[r2SCAN shifted to the HSE06 gap] Sr2YGaS5 in Cmc21: refractive index in the long-wavelength limit = 2.26, high-frequency dielectric constant ε_∞ = 5.11, index of refraction n for 589 nm light = 2.36, birefringence Δn at long wavelengths = 0.054, Δn(589 nm) = 0.067, constringence = 16